DFT results

Formula  Functional  Ideal work of separation [J m⁻²]  Minimum atom–atom distance between film and substrate [Å]  Interfacial dipole [eV]
C2/c SrSiO₃(111̄) on R3̄m Sr₃V₂O₈(011̄2)  r²SCAN+rVV10  1.01  2.40  0.982